Calculated properties

DFT (r2SCAN) gives rhombohedral RbCr11O17 (rubidium chromium oxide) (space group R3m) (remark: another spin order may be lower) a magnetic moment per formula unit of 33.00 μB.
r2SCAN+rVV10 predicts that Hf2TeO6 (space group P21/c) has a net magnetic moment per formula unit of 0.00 μB.
r2SCAN+rVV10 gives monoclinic La2MnVO6 (lanthanum manganese vanadium oxide) (space group C2/m) a magnetic moment per formula unit of 0.00 μB.
DFT (r2SCAN) predicts that rhombohedral Ti5C3N2 (space group R-3m) has a total magnetic moment of 0.00 μB/formula unit.
r2SCAN+U predicts that orthorhombic Mg2HfV2O6 (magnesium hafnium vanadium oxide) (space group Pnma) has a net moment of 0.00 μB/formula unit.
hybrid DFT (HSE06) predicts that Na2UGeO6 (space group P42/m) has a net magnetic moment of 0.00 μB/formula unit.
hybrid DFT (HSE06) gives rhombohedral Sr4P2Te (space group R-3m) a magnetic moment of 0.00 μB/formula unit.
r2SCAN+U gives rhombohedral CeBi2MnO6 (cerium bismuth manganese oxide) (space group R3) a total spin moment of 5.0 μB/formula unit.
OFR2 gives Cr2PtAu5 (space group I4/mmm) (remark: another spin order may be lower) a magnetic moment of 8.85 μB/formula unit.
hybrid DFT (HSE06) predicts that hexagonal Sc2(SeO3)3 (scandium(III) selenite) (space group P6_3/m) has a net magnetic moment of 0.00 μB/formula unit.
optB86b-vdW gives tetragonal intermetallic Mn3Ag2 (space group I4/mmm) (remark: doubtful; another spin order may be lower) a magnetic moment of 4.82 μB per formula unit.
r2SCAN+rVV10 gives cubic Sr2PCl (space group Fd-3m) a total spin moment of 0.00 μB/formula unit.
DFT (r2SCAN) predicts that rhombohedral Nb3CS2 (space group R-3m) has a net moment of 0.00 μB/formula unit.
DFT (r2SCAN) predicts that rhombohedral Zn2Y3SrSi2Sb2 (space group R-3m) has a total spin moment per formula unit of 0.00 μB.
DFT (PBE) gives rhombohedral Th2OsTe (thorium osmium telluride) (space group R-3m) a magnetic moment per formula unit of 0.00 μB.
DFT (PBEsol) predicts that tetragonal intermetallic BaHg2In6 (space group P4/mmm) has a total spin moment per formula unit of 0.00 μB.